[PET-OMAD, harmonic (on a structure that the potential relaxed and DFT didn't)] tetragonal CdSiAs₂ (#122): ω_upper/ω_lower of the lowest phonon gap (MLIP, 1 if none) = 1.62, vibrational zero-point energy calculated with a machine learning force field = 35.7 meV atom⁻¹, vibrational entropy at 298 K from a machine-learning potential = 134.8 J/(mol K), harmonic phonon heat capacity at 298 K calculated with a machine-learned potential = 91.2 J/(mol K); vs experiment: standard entropy = 150.8 J/(mol K)
[a learned potential, harmonic, on a structure that the potential relaxed and DFT didn't] rhombohedral NaBa₃SbO₆ (#167), element: Sb: ω_upper/ω_lower of the lowest phonon gap (MLIP, 1 if none) = 1.04, vibrational zero-point energy calculated with a machine learning force field = 51.6 meV atom⁻¹, vibrational entropy at 298 K from a machine-learning potential = 274 J/(mol K), average vibrational frequency of Sb from a machine-learning potential = 239 1/cm, 1D u_rms (Sb, 298 K, ML potential) = 0.060 angstrom
[a learned potential, harmonic, on a structure that the potential relaxed and DFT didn't] hexagonal YNiPdAl₃ (#187), element: Y: ω_upper/ω_lower of the lowest phonon gap (MLIP, 1 if none) = 1.1, vibrational zero-point energy calculated with a machine learning force field = 37.9 meV atom⁻¹, vibrational entropy at 298 K from a machine-learning potential = 176.4 J/(mol K), average vibrational frequency of Y from a machine-learning potential = 135 1/cm, 1D u_rms (Y, 298 K, ML potential) = 0.076 angstrom
[PET-OMat, harmonic (on a structure that the potential relaxed and DFT didn't)] rhombohedral KNi₂O₄ (#166): ω_upper/ω_lower of the lowest phonon gap (MLIP, 1 if none) = 1, vibrational zero-point energy calculated with a machine learning force field = 67.7 meV atom⁻¹, vibrational entropy at 298 K from a machine-learning potential = 119.7 J/(mol K), harmonic phonon heat capacity at 298 K calculated with a machine-learned potential = 133.0 J/(mol K)